Calculated properties

At the r2SCAN level, carbon at an interstitial site in Ca3Pt3Ga (space group Cmcm, no. 63) shows an Eb of one added C atom of -2.05 eV, a ΔV on adding one C atom of 4.3 Å3 and a Δμ_tot of the cell upon incorporation of a single C atom of 0.00 μB.